First-principles data

Compound & Symmetry & System & Functional & Remark & Result \\
\hline
amorphous 37.9B₂O₃–62.1CaO (mol%) & - & - & r²SCAN+rVV10 & a learned potential made the glass & harmonic lattice specific heat C_V at 100 K 0.333 J g⁻¹ K⁻¹; harmonic lattice specific heat C_V at 150 K 0.495 J g⁻¹ K⁻¹; harmonic lattice specific heat C_V at 200 K 0.619 J g⁻¹ K⁻¹; harmonic lattice specific heat C_V at 250 K 0.718 J g⁻¹ K⁻¹; harmonic lattice specific heat C_V at 300 K 0.800 J g⁻¹ K⁻¹; harmonic lattice specific heat C_V at 400 K 0.923 J g⁻¹ K⁻¹ \\
Cu2 Mg1 S2 Se2 Si1 & C2 & T/K = 300 & r²SCAN & - & third-order anharmonic force in classically sampled thermal configurations as a percent of the harmonic force 20; percent 4-phonon contribution to τ⁻¹ of heat-carrying phonons 12; percentage of lattice thermal conductivity from wave-like tunnelling 2 \\
Ba1 K2 Se4 Zn2 & C2/m & - & r²SCAN+rVV10 & - & K 3p orbital occupancy per atom 6.0; DOS-weighted average of E − E_VBM over occupied K 3p states -13.65 eV; Ba 5p orbital occupancy per atom 6.0; DOS-weighted average of E − E_VBM over occupied Ba 5p states -12.27 eV; Zn 3d orbital occupancy per atom 10; DOS-weighted average of E − E_VBM over occupied Zn 3d states -6.53 eV \\
Ag2 Ga6 Zn1 & C2/m & - & r²SCAN & - & DOS at E_F 0.24 per eV per atom \\